DFT results

FrIBrCl [R3m]; DFT (r2SCAN); volume of the unit cell (hexagonal axes): 479.3 Å³; number of atoms in the cell: 12; volume per atom: 39.94 Å³
NaLaS2 [R-3m]; PET-OMAD-S (machine-learned potential); unit cell volume (hexagonal axes): 300.0 Å³; number of atoms in the cell: 12; volume per atom: 25.00 Å³
ZrTaTi2Si4 [Pmm2]; PET-OMat-S (machine-learned potential); unit cell volume (Z = 1): 128.2 Å³
HfPt2S2Se4 [P-3m1]; rev-vdW-DF2; unit-cell volume: 195.6 Å³; number of atoms in the cell: 9; volume per atom: 21.73 Å³
Ta2VCN2 [Amm2]; PET-OMat-S (machine-learned potential); unit cell volume: 133.9 Å³; number of atoms in the cell: 12
rosiaite-type PbSb2O6; hybrid DFT (HSE06); unit cell volume: 133.0 Å³; number of atoms in the cell: 9; volume per atom: 14.78 Å³
LaSbS3 [Pna2_1]; DFT (r2SCAN); cell volume V (20 atoms): 514.2 Å³
La2Y2Sn2O [I4/mmm]; SevenNet-0 (machine-learned potential); cell volume V (14 atoms): 383.9 Å³
BeZn2Te2Se [Cm]; DFT (PBEsol); unit-cell volume: 578.3 Å³; number of atoms in the cell: 24; volume per atom: 24.10 Å³
SiO2 [I-4]; rigid-ion Morse (force field) (remark: doubtful); unit cell volume: 423.5 Å³; number of formula units Z: 8
CsZnAs [P4/nmm]; DFT (PBEsol); unit cell volume: 166.1 Å³; number of atoms in the cell: 6; volume per atom: 27.68 Å³
CeCo3Cu2 [P6/mmm]; DFT (r2SCAN); conventional cell volume: 85.62 Å³; number of formula units Z: 1
HfGeO4 [P-4m2]; DFT (r2SCAN); volume of the conventional unit cell (Z = 1): 62.69 Å³
Ta2Ir2InSb [I-42d]; DFT (r2SCAN); cell volume V: 475.0 Å³; number of formula units Z: 4
Ba2V3(BF4)F18 [R3]; hybrid DFT (HSE06); cell volume V (hexagonal axes): 2552 Å³; number of atoms in the cell: 84
CsCl-type ScRu; TPSS; cell volume V (2 atoms): 32.51 Å³; volume per atom: 16.25 Å³
MnPt2Zn8 [Immm]; SevenNet-l3i5 (machine-learned potential) (remark: not the ground state); unit cell volume (22 atoms): 330.7 Å³
Sn(SO4)2 [P2_1/c]; hybrid DFT (HSE06); unit cell volume: 603.7 Å³; number of formula units Z: 4
chalcopyrite ZnSnAs2; DFT (r2SCAN); unit cell volume (Z = 4): 404.5 Å³
Pt7Ge3Si [P-6m2]; hybrid DFT (HSE06); volume of the unit cell (Z = 1): 173.7 Å³
Co2CrGe Heusler alloy; DFT (r2SCAN); unit cell volume (16 atoms): 184.0 Å³; volume per atom: 11.50 Å³
GeInSbS4 [I-4m2]; PET-OMat-S (machine-learned potential); unit cell volume: 318.4 Å³; number of atoms in the cell: 14
wurtz-kesterite Cu2ZnSiS4; DFT (r2SCAN); volume of the conventional unit cell: 287.0 Å³; number of atoms in the cell: 16
FeAsP [P2/m]; hybrid DFT (HSE06); unit cell volume: 81.05 Å³; number of atoms in the cell: 6
Ba5CaO6 [C2/m]; rigid-ion Morse (force field); cell volume (24 atoms): 466.9 Å³
Sc6AlGaO [F-43m]; DFT (r2SCAN); conventional cell volume (36 atoms): 678.2 Å³; volume per atom: 18.84 Å³
NbAu2 [I4/mmm]; DFT (PBEsol); volume of the conventional unit cell: 101.7 Å³; number of atoms in the cell: 6
BaCa2P2 [P-3m1]; r2SCANh; cell volume V (Z = 1): 154.5 Å³
Au3Cu [I4/mmm]; EAM (force field); unit cell volume: 251.5 Å³; number of formula units Z: 4; volume per atom: 15.72 Å³
Cd2LaZn3 [P6/mmm]; PET-OMat-S (machine-learned potential); unit cell volume: 127.0 Å³; number of formula units Z: 1
ordered Na2CuP0.5Sb0.5 [Amm2]; DFT (PBEsol); cell volume (16 atoms): 346.5 Å³
LaRu [Pm-3m]; HSEsol+SOC; cell volume V: 43.21 Å³; number of formula units Z: 1